r²SCAN, harmonic, at constant volume run on GaSiO3 (P-31m) finished: harmonic heat capacity at 298 K by r2SCAN = 79.5 J/(mol K)
r2SCAN run on Ti12CoGa3 (Pmm2) finished: energy above hull = 74 meV/atom, cohesive energy = 4.58 eV/atom, states at Fermi level = 0.99 per eV per atom, unenhanced Sommerfeld coefficient = 37.3 mJ/(mol K²), density = 5.48 g/cm³
r²SCAN+rVV10 run on amorphous Sb31Te34Se35 (remark: a learned potential made the glass) finished: vibrational entropy at 300 K = 5.76 k_B per atom, zero-point energy = 19.3 meV/atom
PBEsol+DMFT run on A15 V3Ir finished: electronic heat capacity coefficient γ = 7.596 mJ/(mol K²)
PBEsol+DMFT run on W3TiSe8 (P-6m2) finished: electronic heat capacity coefficient γ = 2.88 mJ/(mol K²)
r2SCAN run on Ni3Cu3Ga2 (Pmmm) finished: energy above hull = 12 meV/atom, cohesive energy = 4.14 eV/atom, states at Fermi level = 0.29 per eV per atom, unenhanced Sommerfeld coefficient = 5.36 mJ/(mol K²), density = 9.13 g/cm³
r2SCAN run on Nb6C5 (P3_112) finished: energy above hull = 0.0 meV/atom, cohesive energy = 7.67 eV/atom, states at Fermi level = 0.32 per eV per atom, unenhanced Sommerfeld coefficient = 8.2 mJ/(mol K²), density = 7.62 g/cm³
r2SCAN run on Hg3OCl4 (P213) finished: isochoric heat capacity (50 K) = 99.2 J/(mol K), isochoric heat capacity (100 K) = 142.4 J/(mol K), isochoric heat capacity (200 K) = 172.8 J/(mol K), isochoric heat capacity (298 K) = 184.8 J/(mol K), isochoric heat capacity (600 K) = 195.2 J/(mol K), isochoric heat capacity (1000 K) = 197.6 J/(mol K)
r2SCAN run on YPdPtAl (P63mc) finished: energy above hull = 12 meV/atom, cohesive energy = 5.51 eV/atom, states at Fermi level = 0.51 per eV per atom, unenhanced Sommerfeld coefficient = 4.84 mJ/(mol K²), density = 9.28 g/cm³, formation energy with spin-orbit coupling = -1.123 eV/atom
r2SCAN run on chalcopyrite magnesium silicon diphosphide (MgSiP2) (I-42d) finished: vibrational entropy (50 K) = 4.8 J/(mol K), vibrational entropy (100 K) = 20.8 J/(mol K), vibrational entropy (200 K) = 56.4 J/(mol K), vibrational entropy (298 K) = 86.8 J/(mol K), vibrational entropy (600 K) = 149.6 J/(mol K), vibrational entropy (1000 K) = 199.2 J/(mol K)
r2SCAN run on HfMn2 (P6_3/mmc) finished: vibrational entropy (50 K) = 6.9 J/(mol K), vibrational entropy (100 K) = 28.5 J/(mol K), vibrational entropy (200 K) = 67.8 J/(mol K), vibrational entropy (298 K) = 94.8 J/(mol K), vibrational entropy (600 K) = 145.2 J/(mol K), vibrational entropy (1000 K) = 183.3 J/(mol K)
r2SCAN run on Fe3GaGe2 (P6/mmm) finished: heat capacity at constant pressure at 300 K = 141.6 J/(mol K), specific heat at 300 K = 0.370 J/(g K), electrons part of heat capacity = 1.2 J/(mol K)
r2SCAN run on YCoIrGe2 (I-4m2) finished: energy above hull = 23 meV/atom, cohesive energy = 5.43 eV/atom, states at Fermi level = 0.47 per eV per atom, unenhanced Sommerfeld coefficient = 5.50 mJ/(mol K²), density = 9.64 g/cm³, formation energy with spin-orbit coupling = -0.679 eV/atom
r2SCAN run on CuGaCr4Se8 (F-43m) finished: vibrational entropy (50 K) = 38 J/(mol K), vibrational entropy (100 K) = 139 J/(mol K), vibrational entropy (200 K) = 319 J/(mol K), vibrational entropy (298 K) = 444 J/(mol K), vibrational entropy (600 K) = 679 J/(mol K), vibrational entropy (1000 K) = 855 J/(mol K)
PBEsol+DMFT run on TaVCr4Ga2 (I4/mmm) finished: electronic heat capacity coefficient γ = 76.632 mJ/(mol K²)
r2SCAN run on Ca3(BO3)As (P63/mmc) finished: vibrational entropy (50 K) = 11.2 J/(mol K), vibrational entropy (100 K) = 48.8 J/(mol K), vibrational entropy (200 K) = 123.2 J/(mol K), vibrational entropy (298 K) = 180.0 J/(mol K), vibrational entropy (600 K) = 296.8 J/(mol K), vibrational entropy (1000 K) = 392.0 J/(mol K)